First-principles data

Gd2YO3BrF2 (space group P-3m1), (10-12) surface by r²SCAN+rVV10 (remark: perhaps lowered by a distortion) => γ_surf 0.69 J/m2
kotulskite (PdTe) (space group P63/mmc), (20-21) surface by LDA => γ_surf 0.69 J/m2
La4GeSb2Se (space group P2/m), (100) surface, ending in half a plane of SbSe over 2 La by r²SCAN+rVV10 => γ_surf 1.25 J/m2
GdFe2Si2 (space group I4/mmm), (101) surface, ending in half a plane of Gd over Fe by r²SCAN => γ_surf 1.97 J/m2